| Formula | Space group | Theory | σ_SH (r2SCAN) [ħ/e S/cm] | r2SCAN spin Hall conductivity with spin polarization parallel to the spin current [ħ/e S/cm] |
|---|---|---|---|---|
| Ta9IrSb2 | P-3 | r²SCAN, intrinsic part, bands filled at 300 K | -1296 | 90 |